DFT results

When Mn3Au4 (space group #139) is calculated with r²SCAN, the distance to the convex hull is 36 meV atom⁻¹, the cohesive energy (E_coh) is 3.63 eV/atom, the DOS at the Fermi level is 0.38 per eV per atom, the bare electronic specific heat coefficient γ is 6.30 mJ/(mol K²), the calculated density is 13.63 g/cc and the formation energy with SOC is -0.309 eV/atom.
We ran PBEsol+DMFT on TiZrV2N4 (space group #156) (lattice parameters set to TiNbV2N4 values) and found that its Sommerfeld coefficient γ is 12.488 mJ/(mol K²).
When DyCuIn (space group #189) is calculated with r²SCAN, the distance to the convex hull is 0.0 meV atom⁻¹, the DOS at the Fermi level is 0.36 per eV per atom, the bare electronic specific heat coefficient γ is 2.58 mJ/(mol K²) and the calculated density is 9.12 g/cc.
When Ag4Au3In (space group #71) is calculated with r²SCAN, the distance to the convex hull is 14 meV atom⁻¹, the cohesive energy (E_coh) is 3.12 eV/atom, the DOS at the Fermi level is 0.24 per eV per atom, the bare electronic specific heat coefficient γ is 4.56 mJ/(mol K²), the calculated density is 13.22 g/cc and the formation energy with SOC is -0.104 eV/atom.
When Rb2MnMoN4 (space group #5) is calculated with r²SCAN, the distance to the convex hull is 57 meV atom⁻¹, the cohesive energy (E_coh) is 4.17 eV/atom, the DOS at the Fermi level is 0.12 per eV per atom, the bare electronic specific heat coefficient γ is 2.24 mJ/(mol K²) and the calculated density is 4.42 g/cc.
We ran r²SCAN+rVV10 on Si–Ca–Al–O–N glass (25 at.% Si, 16 at.% Ca, 2.2 at.% Al, 31.8 at.% O and 25 at.% N) (remark: a learned potential made the glass) and found that its vibrational entropy S_vib at 300 K is 1.82 k_B per atom and its ZPE is 91.7 meV atom⁻¹.
When LaCu4GeP2 (space group #129) is calculated with r²SCAN, the distance to the convex hull is 57 meV atom⁻¹, the cohesive energy (E_coh) is 4.24 eV/atom, the DOS at the Fermi level is 0.27 per eV per atom, the bare electronic specific heat coefficient γ is 5.04 mJ/(mol K²) and the calculated density is 6.94 g/cc.
When Ca2LaRuO6 (space group #7) is calculated with r²SCAN, the vibrational entropy S_vib at T = 50 K is 14 J/(mol K), the vibrational entropy S_vib at T = 100 K is 53 J/(mol K), the vibrational entropy S_vib at T = 200 K is 140 J/(mol K), the vibrational entropy S_vib at T = 298 K is 212 J/(mol K), the vibrational entropy S_vib at T = 600 K is 367 J/(mol K) and the vibrational entropy S_vib at T = 1000 K is 489 J/(mol K).
When YSc(AsO4)2 (space group #119) is calculated with r²SCAN, the isochoric molar heat capacity at 50 K is 28 J/(mol K), the isochoric molar heat capacity at 100 K is 91 J/(mol K), the isochoric molar heat capacity at 200 K is 174 J/(mol K), the isochoric molar heat capacity at 298 K is 217 J/(mol K), the isochoric molar heat capacity at 600 K is 271 J/(mol K) and the isochoric molar heat capacity at 1000 K is 288 J/(mol K).
When Sc6Mg5Ga (space group #65) is calculated with r²SCAN, the distance to the convex hull is 16 meV atom⁻¹, the cohesive energy (E_coh) is 3.11 eV/atom, the DOS at the Fermi level is 0.92 per eV per atom, the bare electronic specific heat coefficient γ is 26.2 mJ/(mol K²) and the calculated density is 2.86 g/cc.
When Ba6Zn2Ga (space group #71) is calculated with r²SCAN, the distance to the convex hull is 50 meV atom⁻¹, the cohesive energy (E_coh) is 2.16 eV/atom, the DOS at the Fermi level is 0.83 per eV per atom, the bare electronic specific heat coefficient γ is 17.64 mJ/(mol K²) and the calculated density is 4.35 g/cc.
We ran PBEsol+DMFT on KCo2S2 (space group #139) and found that its Sommerfeld coefficient γ is 76.75 mJ/(mol K²).
We ran r²SCAN on Fe3Ni7 (space group C2/m) and found that its distance to the convex hull is 14 meV atom⁻¹, its cohesive energy (E_coh) is 4.77 eV/atom, its DOS at the Fermi level is 0.60 per eV per atom, its bare electronic specific heat coefficient γ is 14.2 mJ/(mol K²) and its calculated density is 8.78 g/cc.
As measured, Pr5Si4 (P41212) has a density of 5.829 g/cm³ (X-ray). We ran r²SCAN on Pr5Si4 (space group #92) and found that its distance to the convex hull is 0.0 meV atom⁻¹, its DOS at the Fermi level is 0.69 per eV per atom, its bare electronic specific heat coefficient γ is 14.67 mJ/(mol K²), its calculated density is 5.56 g/cc and its non-4f contribution to the total magnetic moment is 1.96 μB per formula unit.
We ran r²SCAN on Mn3Al2Ge (space group #65) and found that its distance to the convex hull is 20 meV atom⁻¹, its cohesive energy (E_coh) is 3.71 eV/atom, its DOS at the Fermi level is 0.42 per eV per atom, its bare electronic specific heat coefficient γ is 5.88 mJ/(mol K²) and its calculated density is 5.81 g/cc.
We ran PBEsol+DMFT on Hf4Mn (space group #72) (ε_biax = +1% in the (001) plane, all other strains zero) and found that its Sommerfeld coefficient γ is 21.100 mJ/(mol K²).
We ran r²SCAN on Sc3Cu4Ge2Si2 (space group #71) and found that its distance to the convex hull is 31 meV atom⁻¹, its cohesive energy (E_coh) is 4.69 eV/atom, its DOS at the Fermi level is 0.21 per eV per atom, its bare electronic specific heat coefficient γ is 5.4 mJ/(mol K²) and its calculated density is 5.79 g/cc.
We ran r²SCAN on NbNi14Sn (space group #123) and found that its distance to the convex hull is 53 meV atom⁻¹, its cohesive energy (E_coh) is 4.73 eV/atom, its DOS at the Fermi level is 0.87 per eV per atom, its bare electronic specific heat coefficient γ is 32.6 mJ/(mol K²), its calculated density is 9.37 g/cc and its formation energy with SOC is -0.052 eV/atom.
When ScTi5Co6 (space group #71) is calculated with PBEsol+DMFT, the Sommerfeld coefficient γ is 61.78 mJ/(mol K²).
We ran r²SCAN on Ba2AgPtO6 (space group #87) and found that its distance to the convex hull is 85 meV atom⁻¹, its cohesive energy (E_coh) is 4.44 eV/atom, its DOS at the Fermi level is 0.47 per eV per atom, its bare electronic specific heat coefficient γ is 11.0 mJ/(mol K²), its calculated density is 7.71 g/cc and its formation energy with SOC is -1.490 eV/atom.
We ran PBEsol+DMFT on NiCo3Ag3Cu (space group #115) and found that its Sommerfeld coefficient γ is 211.36 mJ/(mol K²).
We ran r²SCAN+rVV10 on K3Ag2Cl6 (space group #139) and found that its distance to the convex hull is 21 meV atom⁻¹, its cohesive energy (E_coh) is 3.08 eV/atom, its DOS at the Fermi level is 0.12 per eV per atom, its bare electronic specific heat coefficient γ is 3.1 mJ/(mol K²) and its calculated density is 2.98 g/cc.
When Pr3WO6Cl3 (space group #176) is calculated with r²SCAN, the vibrational entropy S_vib at T = 50 K is 23 J/(mol K), the vibrational entropy S_vib at T = 100 K is 90 J/(mol K), the vibrational entropy S_vib at T = 200 K is 216 J/(mol K), the vibrational entropy S_vib at T = 298 K is 315 J/(mol K), the vibrational entropy S_vib at T = 600 K is 516 J/(mol K) and the vibrational entropy S_vib at T = 1000 K is 676 J/(mol K).
When ZrNi6Sb (space group #123) is calculated with PBEsol+DMFT, the Sommerfeld coefficient γ is 10.600 mJ/(mol K²).